Simulation summary

Calculations on orthorhombic InGa3N4 in Pmc2_1 (light: 520, lifetime: 1, gap: HSE06, bands: semilocal) with a photovoltaic cell's simulation (drift-diffusion, with HSE06's gap and AMSET on r2SCAN's bands) yield a monochromatic cell efficiency η at 520 nm of 64.3 %, an open-circuit photovoltage under laser excitation at 520 nm of 1.78 V, a short-circuit current per unit incident power under 520 nm laser illumination of 415 mA/W and a FF under 520 nm laser irradiation of 87 %.